Simulation summary

Al4Au3TiY2 in P-4m2 by r2SCAN => modulus of the Ti atomic spin moment with SO coupling 0.76 μB
HfPtNiO6 in P42nm by r²SCAN+U => modulus of the Ni atomic spin moment with SO coupling 1.57 μB, modulus of the Pt atomic spin moment with SO coupling 0.36 μB
NiBa2TeO6 in Fm-3m by r²SCAN+U => modulus of the Ni atomic spin moment with SO coupling 1.73 μB
ZrU2Li3S6 in C2/m by r2SCAN => modulus of the U atomic spin moment with SO coupling 2.17 μB
YbCsS2 in R-3m by r²SCAN+rVV10 => modulus of the Yb atomic spin moment with SO coupling 0.69 μB
HgNi2Gd in Pmma by r2SCAN => modulus of the Gd atomic spin moment with SO coupling 7.01 μB, modulus of the Ni atomic spin moment with SO coupling 0.18 μB
HfPu2Li3Se6 in C2/m by r2SCAN => modulus of the Pu atomic spin moment with SO coupling 4.84 μB, modulus of the Hf atomic spin moment with SO coupling 0.17 μB, total spin mag. moment incl. SO coupling 10.68 μB per formula unit
BiIn2Se4 in I4/m by r²SCAN+rVV10 => modulus of the Bi atomic spin moment with SO coupling 0.34 μB
Ir9CoW2 in P4/mmm by r2SCAN => modulus of the Co atomic spin moment with SO coupling 2.18 μB
InCmS3 in Pmc21 by r2SCAN => Cm spin moment magnitude (with SOC) 6.55 μB
PuNpTlO6 in C2/m by r²SCAN+U => modulus of the Np atomic spin moment with SO coupling 0.90 μB, modulus of the Pu atomic spin moment with SO coupling 2.52 μB, total spin mag. moment incl. SO coupling 2.85 μB per formula unit
MnPuF6·3H2O in Cc by r²SCAN+U => modulus of the Mn atomic spin moment with SO coupling 4.19 μB, modulus of the Pu atomic spin moment with SO coupling 3.46 μB, total spin mag. moment incl. SO coupling 8.85 μB per formula unit